Computed values

At the r²SCAN+rVV10 level, GaTeSe$_2$ [P1, #1] shows a mean Bader charge (Ga) of 1.01 e, a mean Bader charge (Te) of 0.23 e and a mean Bader charge (Se) of -0.62 e. At the r²SCAN level, CaMg$_6$Zn$_2$ [P4/mmm, #123] shows a mean Bader charge (Ca) of 1.39 e, a mean Bader charge (Mg) of 0.49 e and a mean Bader charge (Zn) of -2.16 e. At the r²SCAN level, Y2Pd9Zn [P4/mmm] shows a mean Bader charge (Y) of 1.74 e, a mean Bader charge (Pd) of -0.45 e and a mean Bader charge (Zn) of 0.55 e. According to r²SCAN, Ti$_2$Rh$_3$Pd$_3$ [Pmmm, #47] has a mean Bader charge (Ti) of 1.57 e, a mean Bader charge (Rh) of -0.53 e and a mean Bader charge (Pd) of -0.51 e. According to r²SCAN, La2AuAl3 [Fmmm] has a mean Bader charge (La) of 1.44 e, a mean Bader charge (Au) of -2.18 e and a mean Bader charge (Al) of -0.24 e. According to r²SCAN, KHg(OCN)3 [Pnma] has a mean Bader charge (K) of 0.90 e, a mean Bader charge (Hg) of 1.08 e, a mean Bader charge (C) of 2.03 e, a mean Bader charge (O) of -1.26 e and a mean Bader charge (N) of -1.43 e. According to r²SCAN+U, MnCrAsO6 [P42nm] has a mean Bader charge (Mn) of 2.06 e, a mean Bader charge (Cr) of 1.94 e, a mean Bader charge (As) of 2.91 e and a mean Bader charge (O) of -1.15 e. At the r²SCAN level, Ca$_2$Co$_3$As$_4$ [P-4m2, #115] shows a mean Bader charge (Ca) of 1.41 e, a mean Bader charge (Co) of -0.03 e and a mean Bader charge (As) of -0.68 e. At the r²SCAN level, KVO2(SO4) [P212121] shows a mean Bader charge (K) of 0.91 e, a mean Bader charge (V) of 2.31 e, a mean Bader charge (S) of 4.05 e and a mean Bader charge (O) of -1.21 e. At the r²SCAN level, Mg2CuZn [P4/mmm] shows a mean Bader charge (Mg) of 1.55 e, a mean Bader charge (Cu) of -1.70 e and a mean Bader charge (Zn) of -1.40 e. At the r²SCAN level, LiAcSiO$_4$ [Pnma, #62] shows a mean Bader charge (Li) of 0.90 e, a mean Bader charge (Ac) of 2.37 e, a mean Bader charge (Si) of 3.29 e and a mean Bader charge (O) of -1.64 e. According to r²SCAN+rVV10, C$_{11}$H$_{17}$ClO$_3$Pd [P-1, #2] has a mean Bader charge (Pd) of 0.54 e, a mean Bader charge (H) of 0.04 e, a mean Bader charge (C) of 0.25 e, a mean Bader charge (O) of -1.19 e and a mean Bader charge (Cl) of -0.51 e. At the r²SCAN level, Lu$_2$Zn$_{17}$ [P6$_3$/mmc, #194] shows a mean Bader charge (Lu) of 1.60 e and a mean Bader charge (Zn) of -0.19 e. According to r²SCAN+U, ZnCr$_2$O$_4$ [Fd-3m, #227] has a mean Bader charge (Zn) of 1.35 e, a mean Bader charge (Cr) of 1.85 e and a mean Bader charge (O) of -1.26 e. According to r²SCAN, SrOs$_2$F$_{11}$ [I4/mcm, #140] has a mean Bader charge (Sr) of 1.79 e, a mean Bader charge (Os) of 2.59 e and a mean Bader charge (F) of -0.63 e. At the r²SCAN+rVV10 level, Li2MgHgI6 [R3] shows a mean Bader charge (Li) of 0.90 e, a mean Bader charge (Mg) of 1.67 e, a mean Bader charge (Hg) of 0.48 e and a mean Bader charge (I) of -0.66 e.